First-principles data

| formula | space group | theory | hole self-trapping energy [eV] | self-trapped hole (STH) level above Ev [eV] |
|---|---|---|---|---|
| BiAsO4 | I41/amd | r2SCAN+rVV10 | 0.14 | 1.04 |